Calculated properties

CoMnSn (space group P6₃/mmc) by PBEsol -> unit-cell volume 84.06 Å³, number of atoms in the cell 6, volume per atom 14.01 Å³
rhombohedral bismuth(III) selenide (space group R3̄m) by r²SCAN -> volume of the conventional unit cell (hexagonal axes, 15 atoms) 454.8 Å³, volume per atom 30.32 Å³
Mg3CdO4 (space group P-6m2) by LDA -> volume of the unit cell 95.48 Å³, number of atoms in the cell 8
Hf₃Pt₆Ti (space group Amm2) by PBEsol -> cell volume (20 atoms) 335.5 Å³
ZnScGaC2 (space group P-4m2) by LDA -> cell volume (5 atoms) 66.03 Å³
AgAu₂Br₈Li (space group P1̄) by PBE+D3(BJ) -> unit cell volume 320.3 Å³, number of formula units Z 1
BaCoFeP₂ (space group I4̄m2) by HSE06 -> unit-cell volume (Z = 2) 172.6 Å³
AlHfMoTi (space group P4mm) by r²SCAN -> unit cell volume 69.44 Å³, number of atoms in the cell 4, volume per atom 17.36 Å³
GeSi (space group Imm2) by GFN1-xTB (tight binding) -> cell volume V 277.7 Å³, number of atoms in the cell 12
CuPt₂Si (space group Fmmm) by r²SCAN -> cell volume V 437.4 Å³, number of atoms in the cell 32
GeSn₇ (space group P4̄3m) by PET-OMAD-S (machine-learned potential) -> unit cell volume (8 atoms) 265.5 Å³
Ba₄F₄IrRh₃Sb₄ (space group I4̄2m) by PBEsol -> cell volume V 705.5 Å³, number of formula units Z 2